Simulation summary

According to WC, Li4SrSe2I2 in P4/mmm has a unit-cell volume (9 atoms) of 249.4 Å³. At the WC level, LaAgIn2 in R3m shows a unit-cell volume (hexagonal axes, Z = 3) of 291.8 Å³. At the r2SCAN level, La₃Rh₂Pt₂Ge₄ in Immm, orthorhombic shows a unit-cell volume (Z = 2) of 458.5 Å³. At the PET-OMat-S (machine-learned potential) level, ScMoMnCo in P4mm, tetragonal shows a unit-cell volume (Z = 1) of 57.47 Å³ and a volume per atom of 14.37 Å³. According to r2SCAN, Mg₆MnS₈ in Fm3̄m, cubic has a unit-cell volume of 1100 Å³ and a number of atoms in the cell of 60. According to r2SCAN, MgTcO₃ in R3c, rhombohedral has a unit-cell volume (hexagonal axes, 30 atoms) of 316.8 Å³. At the PBEsol level, CsB3O5 in P212121 shows a unit-cell volume (36 atoms) of 490.7 Å³ and a volume per atom of 13.63 Å³. According to LDA, WAs2 in C2/m has a unit-cell volume of 196.8 Å³ and a number of atoms in the cell of 12. At the r2SCAN level, LiBr in P42/mnm shows a unit-cell volume (Z = 4) of 208.1 Å³ and a volume per atom of 26.02 Å³. According to r2SCAN, MnCoPtAl in P4/nmm has a unit-cell volume (8 atoms) of 104.5 Å³ and a volume per atom of 13.06 Å³. According to r2SCAN, ScMgNiCu in F4̄3m, cubic has a unit-cell volume (16 atoms) of 245.1 Å³. At the PBE level, Sr₂In₂SnPb in P3m1, trigonal shows a unit-cell volume of 201.9 Å³, a number of atoms in the cell of 6 and a volume per atom of 33.65 Å³. At the r2SCAN level, NiS in P42/mmc shows a unit-cell volume of 62.41 Å³, a number of formula units Z of 2 and a volume per atom of 15.60 Å³. At the GFN1-xTB (tight binding) level, NbWSSe3 in P3m1 (remark: doubtful: it relaxed to a cell whose proportions differ from the given one's by over 8%) shows a unit-cell volume of 107.0 Å³ and a number of atoms in the cell of 6. According to PET-MAD-S 1.6 (machine-learned potential), CsRbH2Cl4 in I422 has a unit-cell volume of 453.4 Å³ and a number of formula units Z of 2. According to r²SCAN+rVV10, C₁₆H₁₄ in P2₁, monoclinic has a unit-cell volume (Z = 2) of 538.8 Å³. According to r2SCAN, orthorhombic antiperovskite Ba₃SiO has a unit-cell volume of 618.4 Å³ and a number of atoms in the cell of 20. At the SevenNet-0 (machine-learned potential) level, TiO2-II in Pbcn shows a unit-cell volume of 126.0 Å³ and a number of formula units Z of 4. At the HSE06 level, RbScHgBr₆ in P312, trigonal shows a unit-cell volume (Z = 1) of 338.4 Å³. According to PBEsol, K₂Na₂PbO₄ in C2/m, monoclinic has a unit-cell volume of 303.7 Å³, a number of atoms in the cell of 18 and a volume per atom of 16.87 Å³. At the r2SCAN level, LiCu3 in Pmmn shows a unit-cell volume of 93.04 Å³ and a number of formula units Z of 2. According to r2SCAN, Sr2Ir3Cu7 in P6/mmm has a unit-cell volume of 196.1 Å³ and a number of atoms in the cell of 12. According to r2SCAN, Rh₃PdGe₂ in Pmc2₁, orthorhombic has a unit-cell volume of 170.5 Å³ and a number of formula units Z of 2. According to PBE, LiAgO in I4/mmm, tetragonal has a unit-cell volume (24 atoms) of 328.4 Å³. At the MEAM (force field) level, Pt₃Cu₂ in R3̄m, rhombohedral shows a unit-cell volume (hexagonal axes, 15 atoms) of 211.1 Å³. At the r2SCAN level, TiTaNi₂Al₂Si₂ in Pmm2, orthorhombic shows a unit-cell volume of 109.5 Å³ and a number of atoms in the cell of 8. According to revPBE+D3, chalcopyrite CuAlTe₂ has a unit-cell volume (Z = 4) of 422.7 Å³. At the PBEsol level, FePt₅ in P6̄2m, hexagonal shows a unit-cell volume of 87.95 Å³ and a number of formula units Z of 1. At the SevenNet-0 (machine-learned potential) level, LiVSi2O6 in C2/c shows a unit-cell volume (Z = 4) of 435.9 Å³. At the PBE level, RbHf2AsS3 in Pm shows a unit-cell volume (Z = 1) of 199.4 Å³. According to r2SCAN, YCu₃Te₃ in R3̄, rhombohedral has a unit-cell volume (hexagonal axes, 42 atoms) of 1003 Å³ and a volume per atom of 23.89 Å³. At the PBE level, Li₂Ag₄ZnPb in R3̄m, rhombohedral shows a unit-cell volume (hexagonal axes) of 431.2 Å³ and a number of atoms in the cell of 24.